Simulation summary

Q: What does r2SCAN shifted to the HSE06 gap give for Pb2ScUS6 (lead scandium uranium sulfide) [No. 14]?
A: The calculated absorption onset energy minus bandgap is 0.26 eV, the energy at which direct absorption first reaches 10 per micrometre is 2.43 eV, the direct absorption coefficient at 589 nm is 0.54 per μm and the ideal solar cell efficiency for a 0.5 μm thick absorber with direct absorption only is 17.4 %.

Task: estimate the r2SCAN+rVV10 shifted to the HSE06 gap result for Rb5AuSb2 (rubidium gold antimonide) [No. 166].
Answer: calculated absorption onset energy minus bandgap 0.53 eV, energy at which direct absorption first reaches 10 per micrometre 2.20 eV, direct absorption coefficient at 589 nm 2.0 per μm and ideal solar cell efficiency for a 0.5 μm thick absorber with direct absorption only 17.4 %

Q: What does r2SCAN+rVV10 shifted to the HSE06 gap give for In3AlSb4 (indium aluminum antimonide) [No. 121]?
A: The calculated absorption onset energy minus bandgap is 0.09 eV, the energy at which direct absorption first reaches 10 per micrometre is 1.99 eV, the direct absorption coefficient at 589 nm is 18 per μm and the ideal solar cell efficiency for a 0.5 μm thick absorber with direct absorption only is 24.7 %.

Q: What does r2SCAN+rVV10 shifted to the HSE06 gap give for CsSrNbSe4 [P21/m]?
A: The calculated absorption onset energy minus bandgap is 0.30 eV, the energy at which direct absorption first reaches 10 per micrometre is 2.91 eV, the direct absorption coefficient at 589 nm is 0.00 per μm and the ideal solar cell efficiency for a 0.5 μm thick absorber with direct absorption only is 7.2 %.

Q: What does r2SCAN+U shifted to the HSE06 gap give for NaMnVCl6 (sodium manganese vanadium chloride) [No. 163]?
A: The calculated absorption onset energy minus bandgap is 0.17 eV, the energy at which direct absorption first reaches 10 per micrometre is 3.73 eV, the direct absorption coefficient at 589 nm is 0.00 per μm and the ideal solar cell efficiency for a 0.5 μm thick absorber with direct absorption only is 7.4 %.

Task: estimate the r2SCAN shifted to the HSE06 gap result for Li2PaS3 [C2/m].
Answer: calculated absorption onset energy minus bandgap 0.03 eV, energy at which direct absorption first reaches 10 per micrometre 4.43 eV, direct absorption coefficient at 589 nm 6.1 per μm and ideal solar cell efficiency for a 0.5 μm thick absorber with direct absorption only 20.5 %

Task: estimate the r2SCAN+rVV10 shifted to the HSE06 gap result for C6H8N2O2 [No. 14].
Answer: calculated absorption onset energy minus bandgap 0.11 eV, energy at which direct absorption first reaches 10 per micrometre 3.20 eV, direct absorption coefficient at 589 nm 0.00 per μm and ideal solar cell efficiency for a 0.5 μm thick absorber with direct absorption only 2.7 %

Task: estimate the r2SCAN+rVV10 shifted to the HSE06 gap result for ZnSr2AsP [No. 36].
Answer: calculated absorption onset energy minus bandgap 0.21 eV, energy at which direct absorption first reaches 10 per micrometre 2.59 eV, direct absorption coefficient at 589 nm 4.4 per μm and ideal solar cell efficiency for a 0.5 μm thick absorber with direct absorption only 25.6 %

Q: What does r2SCAN shifted to the HSE06 gap + spin-orbit coupling give for BiAgOTe [No. 129]?
A: The calculated absorption onset energy minus bandgap is 0.24 eV, the energy at which direct absorption first reaches 10 per micrometre is 1.21 eV, the direct absorption coefficient at 589 nm is 31 per μm and the ideal solar cell efficiency for a 0.5 μm thick absorber with direct absorption only is 8.9 %.

Task: estimate the r2SCAN+U shifted to the HSE06 gap result for SrCoO3 (strontium cobaltate) [No. 194].
Answer: calculated absorption onset energy minus bandgap 0.12 eV, energy at which direct absorption first reaches 10 per micrometre 2.91 eV, direct absorption coefficient at 589 nm 0.00 per μm and ideal solar cell efficiency for a 0.5 μm thick absorber with direct absorption only 8.3 %

Task: estimate the r2SCAN+rVV10 shifted to the HSE06 gap result for CsZnCrSe3 (cesium zinc chromium selenide) [No. 11].
Answer: calculated absorption onset energy minus bandgap 0.30 eV, energy at which direct absorption first reaches 10 per micrometre 2.32 eV, direct absorption coefficient at 589 nm 2.6 per μm and ideal solar cell efficiency for a 0.5 μm thick absorber with direct absorption only 20.9 %

Task: estimate the r2SCAN+U shifted to the HSE06 gap result for V3O4F2 [No. 7].
Answer: calculated absorption onset energy minus bandgap 0.11 eV, energy at which direct absorption first reaches 10 per micrometre 1.92 eV, direct absorption coefficient at 589 nm 25 per μm and ideal solar cell efficiency for a 0.5 μm thick absorber with direct absorption only 24.4 %

Task: estimate the r2SCAN+rVV10 shifted to the HSE06 gap result for LiTlHgS2 [C2/m].
Answer: calculated absorption onset energy minus bandgap 0.52 eV, energy at which direct absorption first reaches 10 per micrometre 2.64 eV, direct absorption coefficient at 589 nm 0.00 per μm and ideal solar cell efficiency for a 0.5 μm thick absorber with direct absorption only 13.1 %

Task: estimate the r2SCAN+rVV10 shifted to the HSE06 gap result for ScKGeTe3 [No. 11].
Answer: calculated absorption onset energy minus bandgap 0.18 eV, energy at which direct absorption first reaches 10 per micrometre 1.73 eV, direct absorption coefficient at 589 nm 18 per μm and ideal solar cell efficiency for a 0.5 μm thick absorber with direct absorption only 27.9 %

Q: What does r2SCAN+rVV10 shifted to the HSE06 gap give for AgCd2GaSe4 (silver cadmium gallium selenide) [No. 121]?
A: The calculated absorption onset energy minus bandgap is 0.12 eV, the energy at which direct absorption first reaches 10 per micrometre is 2.85 eV, the direct absorption coefficient at 589 nm is 5.3 per μm and the ideal solar cell efficiency for a 0.5 μm thick absorber with direct absorption only is 28.9 %.

Task: estimate the r2SCAN+rVV10 shifted to the HSE06 gap result for Li2SrCaSb2 (lithium strontium calcium antimonide) [No. 164].
Answer: calculated absorption onset energy minus bandgap 0.70 eV, energy at which direct absorption first reaches 10 per micrometre 2.44 eV, direct absorption coefficient at 589 nm 4.3 per μm and ideal solar cell efficiency for a 0.5 μm thick absorber with direct absorption only 14.1 %